DFT results

Within DFT-r2SCAN, orthorhombic SrGaSi (#47) is found to have an average interband ε₂ between 800 and 2500 nm of 11. tetragonal Sr2Rh4GaSb3 (#115) was studied in DFT-r2SCAN, where its electric field gradient V_zz at Sr equals 1.40 ×10²¹ V/m², its Sr quadrupolar asymmetry parameter η_Q equals 0.21, its magnitude of the Sr quadrupole coupling constant equals 10.4 MHz, its highest nuclear quadrupole resonance frequency of strontium equals 1.72 MHz, its electric field gradient V_zz at Ga equals -2.34 ×10²¹ V/m² and its Ga quadrupolar asymmetry parameter η_Q equals 0.00. Within r²SCAN-L, trigonal Zr6IrTe2 (#157) is found to have a N(E) within ~0.4 eV of E_F of 0.699 states/eV per atom. Within r²SCAN+U, MgCo2(PO4)2 (P21/c) is found to have a magnetic moment per atom of 0.00 Bohr magnetons per atom. tetragonal Zr5Si3 (#140) was studied in DFT-r2SCAN, where its B_0 equals 133 GPa. Within DFT-r2SCAN, beta-Ba3Y(BO3)3 is found to have a conduction-band effective mass parallel to the ab plane of 1.5 m_e and an electron effective mass along the c axis of 1.3 m_e. Within r²SCAN with HSE06 band edges, a Mg_Ga center in rhombohedral Zn3GaAlSe6 (#146) (remark: further charges may be stable) is found to have a (0/−) CTL above the VBM of 0.56 eV and a (0/−) CTL below the CBM of 2.02 eV. tetragonal Cs2RhBr5 (#123) was studied in DFT-HSE06 (remark: doubtful), where its calculated direct band gap equals 0.803 eV. Within DFT-r2SCAN, SrZnAs2 (Pnma) is found to have a worst-axis ρ_0λ of 764 ×10⁻¹⁶ Ω m². monoclinic Na3Sc2RuO6 (#12) was studied in DFT-r2SCAN, where its electron effective mass m_e* at 4° to [101] equals 9.5 m_e, its electron effective mass along b equals 27 m_e and its electron effective mass m_e* at 7° to [10−1] equals 34 m_e. rhombohedral SrCu4P2 (#166) was studied in r²SCAN+SOC, where its ΔH_f equals -0.47 eV atom⁻¹. The (102) facet of tetragonal Zn3BeSe4 (#121) (Se-terminated, with Zn3BeSe2 beneath) was studied in DFT-r2SCAN, where its change in distance of the outermost Se atoms from the slab midplane on relaxation equals 0.14 Å. NiPt2O6 (P-31m) (at 600 K) was studied in r²SCAN+U, where its cutoff frequency for 50% of the phonon heat transport equals 90 cm-1 and its cutoff frequency for 90% of the phonon heat transport equals 177 cm-1. The (31-42) facet of rhombohedral Sr3Y(BO3)3 (#148) (O-terminated, with O, O and BO beneath, from the bulk band edges) was studied in DFT-HSE06, where its E_vac − E_CBM equals 0.10 eV. Within DFT-r2SCAN, tetragonal Pd2CuAg (#123) is found to have a ΔH_f of -0.09 eV atom⁻¹. Within DFT-r2SCAN, monoclinic Y4NiSeS2 (#10) (remark: metallic, and in good metals electrons carry most of the heat) is found to have a bulk-to-shear modulus ratio of 1.85, a longitudinal wave speed c_L of 5.14 km s⁻¹, a transverse acoustic velocity of 2.88 km s⁻¹, a Debye sound velocity v_D of 3.21 km s⁻¹, a Debye temperature of 340 K and a minimal lattice thermal conductivity (k_min) of 0.77 W/m·K. tetragonal KN3 (I4/mcm) (-1% uniaxial strain along [100]) was studied in G0W0+BSE, where its binding energy E_b of the lowest-energy direct exciton equals 3.001 eV, its photon energy of the first optically allowed exciton resonance equals 6.946 eV and its 589 nm refractive index with excitonic contributions included equals 1.604. Within DFT-r2SCAN, orthorhombic TaNb2Ir (#40) is found to have a ΔH_f of -0.51 eV atom⁻¹. ScMg3Zn4 (I4/mmm) was studied in DFT-r2SCAN, where its ΔH_f equals -0.18 eV atom⁻¹. orthorhombic V5Ru3 (#65) was studied in DFT-r2SCAN, where its N_3d(E_F) of V in states/(eV·V atom) equals 0.76 and its N_4d(E_F) of Ru in states/(eV·Ru atom) equals 0.32. Within r²SCAN+U, triclinic Cs2CuPu3O12 (#2) is found to have a calculated band gap E_g of 0.99 eV. hexagonal Nb4InGeC2 (#187) was studied in DFT-r2SCAN, where its interband ε_2 at 0.5 eV equals 50, its interband ε_2 at 0.75 eV equals 40, its interband ε_2 at 1 eV equals 48, its interband ε_2 at 1.25 eV equals 30, its interband ε_2 at 1.5 eV equals 19 and its interband ε_2 at 2 eV equals 18. The (001) surface of Zr6Zn5Ga (Immm) (ending in Zr2Zn2 over Zr2ZnGa) was studied in DFT-r2SCAN, where its direction-averaged surface stress (tensile positive) equals 2.1 N/m. H_i-H_i in 2H-MoS2 (#194) was studied in DFT-HSE06, where its E_b (positive if bound) for E_F at midgap equals 1.73 eV, its E_b (positive if bound) for E_F at the CBM equals 1.69 eV and its E_b (positive if bound) for neutral pair from neutral constituents equals 2.18 eV.